First-principles data

With PBEsol+DMFT, we obtain for ErZrCo2 in P4/mmm, No. 123 a γ_el of 14.856 mJ/(mol K²).

Calculations on FeCSi in C2/m (on the lattice of FeBSi) with PBEsol+DMFT yield a γ_el of 8.643 mJ/(mol K²).

With PBEsol+DMFT at 600 K with a fixed double counting, we obtain for Ca2NiC2 in C2/c, No. 15 a minimum of the magnetic-ion character at the VBM and at the CBM (DMFT, 0 if gapless or if the gap is set by a wide band) of 0.00 % and an electronic heat capacity coefficient by DMFT of 7.20 mJ/(mol K²).

Calculations on Ti3AuN in Pm-3m, No. 221 with r2SCAN, harmonic yield a r2SCAN first phonon gap ω_top/ω_bottom (no gap = 1) of 1.42, a zero-point energy (r2SCAN) of 49.8 meV/atom and a S_vib(298 K, r2SCAN) of 135.0 J/(mol K).